HfTiN2 (P63/mmc); r2SCAN; volume of the conventional unit cell 170.2 Å³; number of formula units Z 4
TiO$_2$ (P3$_1$21, No. 152); r2SCAN; volume of the conventional unit cell 178.0 Å³; number of atoms in the cell 9